1. Co1 Ru1 [#51], dilute In impurity: DFT-r2SCAN ΔH_sol(In) 0.57 eV, solution enthalpy ΔH_sol of In at the solid solubility limit 0.89 eV, relaxation volume of the In solute 6.2 Å³